Bi2Ca6P (P21/c, no. 14) was studied in r²SCAN+rVV10, where its total DOS at the Fermi energy calculated with SOC equals 0.14 per eV per atom.
Within r²SCAN+rVV10, Ba2RhBi6 (P-3m1) is found to have a total DOS at the Fermi energy calculated with SOC of 0.44 per eV per atom.
Au4MgY5 (P4/mmm, no. 123) was studied in r2SCAN meta-GGA, where its total DOS at the Fermi energy calculated with SOC equals 0.63 per eV per atom.
InAu6Hf (C2/m, no. 12) was studied in r2SCAN meta-GGA, where its total DOS at the Fermi energy calculated with SOC equals 0.21 per eV per atom.
Within r2SCAN meta-GGA, Ti2RuPt5 (Pbam) is found to have a total DOS at the Fermi energy calculated with SOC of 0.56 per eV per atom and a cohesive energy Ec including the spin-orbit interaction of 5.99 eV per atom.
PaKTe2 (R-3m, no. 166) was studied in r²SCAN+rVV10, where its total DOS at the Fermi energy calculated with SOC equals 0.49 per eV per atom.
Hf4ZnPN2 (P-6m2) was studied in r2SCAN meta-GGA, where its total DOS at the Fermi energy calculated with SOC equals 0.22 per eV per atom and its cohesive energy Ec including the spin-orbit interaction equals 6.11 eV per atom.
PuLiRb2Br5 (Cmc21, no. 36) was studied in r²SCAN+rVV10, where its total DOS at the Fermi energy calculated with SOC equals 0.06 per eV per atom.
Within r2SCAN meta-GGA, SnZnMg (F-43m, no. 216) is found to have a total DOS at the Fermi energy calculated with SOC of 0.19 per eV per atom.
Fe2IrAl (F-43m) was studied in r2SCAN meta-GGA, where its total DOS at the Fermi energy calculated with SOC equals 0.63 per eV per atom and its cohesive energy Ec including the spin-orbit interaction equals 5.22 eV per atom.
Ca8Pd3Au2 (Cmmm) was studied in r2SCAN meta-GGA, where its total DOS at the Fermi energy calculated with SOC equals 0.40 per eV per atom.
Within r2SCAN meta-GGA, Mo3WB4 (Imm2, no. 44) is found to have a total DOS at the Fermi energy calculated with SOC of 0.31 per eV per atom.